With r²SCAN, we obtain for GdCo2B2 in I4/mmm a K_0 of 152 GPa.

With PBE, we obtain for Tb2WB6 in P6/mmm a K_0 of 209 GPa.

With PET-OMAD-S (machine-learned potential), we obtain for CdZnSSe in No. 156 a K_0 of 61 GPa.

With PBEsol, we obtain for B2NP in P-4m2 (-1% biaxial strain in the (001) plane) a K_0 of 250 GPa.